NaBi(SeO4)2 (space group C2/m); r2SCAN meta-GGA; bulk over shear modulus 1.52; longitudinal sound speed 3.31 km/s; transverse sound speed 1.96 km/s; mean sound speed 2.17 km/s; Debye temperature 258 K; minimum lattice thermal conductivity 0.64 W/(m K)
Ca₂Ni₄PdAs₃ (space group P-4m2, No. 115); r2SCAN meta-GGA (remark: metallic, and in good metals electrons carry most of the heat); bulk over shear modulus 3.32; longitudinal sound speed 4.94 km/s; transverse sound speed 2.29 km/s; mean sound speed 2.58 km/s; Debye temperature 304 K; minimum lattice thermal conductivity 0.83 W/(m K)